[DFT-r2SCAN] Ni4La5 (C2/m): electron occupation of the 5d subshell per lanthanum atom = 2.4, occupied La 5d band center relative to the Fermi level = -1.71 eV, electron occupation of the 4f subshell per lanthanum atom = 0.2, occupied La 4f band center relative to the Fermi level = -1.46 eV, electron occupation of the 3d subshell per nickel atom = 8.8, occupied Ni 3d band center relative to the Fermi level = -1.89 eV
[Meep, on r²SCAN+rVV10 with the gap of HSE06] zinc-blende GaSb (F-43m): wire-grid ER (365 nm) = 36.4 dB, optical transmittance of the wire grid at a wavelength of 365 nm = 60 %
[DFT-r2SCAN] ZrRuAl5 (P4/mmm): interband ε2 at 0.5 eV = 44, interband ε2 at 0.75 eV = 17, interband ε2 at 1 eV = 12, interband ε2 at 1.25 eV = 14, interband ε2 at 1.5 eV = 13, interband ε2 at 2 eV = 19
[r²SCAN+U] WMnZnO6 (P42nm), for T = 600 K: single-grain lattice thermal conductivity κl (a axis, 100 nm grain) = 3.2 W/m-K, phonon thermal conductivity in the b direction inside one 100 nm grain = 3.2 W/m-K, lattice thermal conductivity along the c axis within a single 100 nm grain = 2.5 W/m-K
[DFT-r2SCAN] GaHf4C3 (10-11) surface (P63/mmc): specific surface energy = 2.34 J m⁻²
[DFT-r2SCAN] Pt3Rh3V2 (Pm): volume scaling exponent of the magnetic moment = 12.7, inverse volume compressibility = 259 GPa
[DFT-r2SCAN] Ga2Pd8Sb (C2/m), 121Sb Mössbauer spectrum: Sb Mössbauer shift δ (w.r.t. InSb) = 1.56 mm/s, e²qQ for Sb = 4.47 mm/s, EFG tensor eigenvalue Vzz for Sb = -10.2 ×10²¹ V/m², (Vxx − Vyy)/Vzz at the Sb site = 0.32
[r²SCAN+rVV10] PbTlF3 (Pnma): bulk modulus K = 44 GPa
[DFT-r2SCAN] Ta2Ni0.75Si0.25 (I4/mcm), random alloy: heat of formation = -0.36 eV/atom
[DFT-r2SCAN] Fe3Mg4Eu4H22 (P-43m): net magnetic moment μ = 0.85 μB per atom
[r²SCAN+rVV10] Fd-3m Si(111) on P63/mmc InGaO3(0001): shortest interatomic distance across the interface = 1.70 Å
[DFT-r2SCAN] LaP5O14 (Pmna): hole effective mass along the a axis = 19 m0, mh* (∥ c) = 26 m0, mh* along b = 39 m0
[PET-OMat-S (machine-learned potential)] HFeOSe (Pm), -1% biaxial strain in the (010) plane (remark: doubtful: it relaxed to a cell whose proportions differ from the given one's by over 8%): volume per atom = 15.0 Å3/atom
[DFT-r2SCAN] Tl2Sn2Si2O7 (P-3m1): heat of formation = -2.06 eV/atom
[PET-MAD-S 1.6 (machine-learned potential)] AlInO3 (R3c), -1% isotropic strain within the (0001) plane: E(ε) − E(0) = 3.208 meV per atom, ⟨σ∥⟩ (tension positive) = -5.080 GPa
[DFT-r2SCAN] Sn4In3AgSr2 (P-4m2): wavelength of the reflectance dip = 520 nm, reflectivity at the dip = 55 %